We ran MACE-MPA-0 (machine-learned potential) on GeHf2O8Zr [C222] and found that its conventional cell volume is 324.7 Å³ and its number of atoms in the cell is 24.
We ran LDA on Mg2SnO4 [C2/m] and found that its conventional cell volume (Z = 2) is 156.3 Å³.
We ran MACE-MPA-0+D3(BJ) (machine-learned potential) on AlGaIn2O8Zn2 [C2/m] and found that its conventional cell volume is 323.2 Å³ and its number of atoms in the cell is 28.
We ran HSE06 on AlGaTe3 [Cc] and found that its conventional cell volume is 643.4 Å³ and its number of formula units Z is 4.